DFT results

Experiment gives ZrO2 (P42/nmc) a thermal conductivity of 2.3 W/(m K) (TZP ceramic). With r2SCAN, we obtain for t-ZrO$_{2}$ (temperature: 300, grain: 1) a lattice thermal conductivity in its best direction at 300 K by the Boltzmann equation in r2SCAN of 6.04 W/(m K), a mean lattice thermal conductivity with one isotope of each element at 300 K by the Boltzmann equation in r2SCAN of 5.49 W/(m K), a share of the heat-carrying phonons' scattering that is by four-phonon collisions at 300 K by the Boltzmann equation in r2SCAN of 12.6 %, a free path beyond which half of the heat is carried at 300 K by the Boltzmann equation in r2SCAN of 2.9 nm, a lattice thermal conductivity along a at 300 K by the Boltzmann equation in r2SCAN of 6.04 W/(m K) and a lattice thermal conductivity along b at 300 K by the Boltzmann equation in r2SCAN of 6.04 W/(m K). Calculations on monoclinic SrRbCs$_{2}$SiS$_{4}$Br (P2$_{1}$/c) (temperature: 300) with r2SCAN yield a lattice thermal conductivity in its best direction at 300 K by the Boltzmann equation in r2SCAN of 0.36 W/(m K), a mean lattice thermal conductivity with one isotope of each element at 300 K by the Boltzmann equation in r2SCAN of 0.30 W/(m K), a share of the heat-carrying phonons' scattering that is by four-phonon collisions at 300 K by the Boltzmann equation in r2SCAN of 14.6 %, a free path beyond which half of the heat is carried at 300 K by the Boltzmann equation in r2SCAN of 4.1 nm, a lattice thermal conductivity along a at 300 K by the Boltzmann equation in r2SCAN of 0.21 W/(m K) and a lattice thermal conductivity along b at 300 K by the Boltzmann equation in r2SCAN of 0.36 W/(m K). Calculations on monoclinic MoWMgN$_{4}$ (P2/m) (temperature: 300) with r2SCAN yield a lattice thermal conductivity in its best direction at 300 K by the Boltzmann equation in r2SCAN of 87.91 W/(m K), a mean lattice thermal conductivity with one isotope of each element at 300 K by the Boltzmann equation in r2SCAN of 65.94 W/(m K), a share of the heat-carrying phonons' scattering that is by four-phonon collisions at 300 K by the Boltzmann equation in r2SCAN of 1.5 %, a free path beyond which half of the heat is carried at 300 K by the Boltzmann equation in r2SCAN of 150.8 nm, a lattice thermal conductivity along a at 300 K by the Boltzmann equation in r2SCAN of 56.53 W/(m K) and a lattice thermal conductivity along b at 300 K by the Boltzmann equation in r2SCAN of 87.91 W/(m K). Calculations on CuGeAsSe (Pmn21) (temperature: 300) with r2SCAN (remark: without scattering by electrons) yield a lattice thermal conductivity in its best direction at 300 K by the Boltzmann equation in r2SCAN of 11.37 W/(m K), a mean lattice thermal conductivity with one isotope of each element at 300 K by the Boltzmann equation in r2SCAN of 9.93 W/(m K), a lattice thermal conductivity along a at 300 K by the Boltzmann equation in r2SCAN of 11.37 W/(m K), a lattice thermal conductivity along b at 300 K by the Boltzmann equation in r2SCAN of 8.83 W/(m K) and a lattice thermal conductivity along c at 300 K by the Boltzmann equation in r2SCAN of 9.15 W/(m K).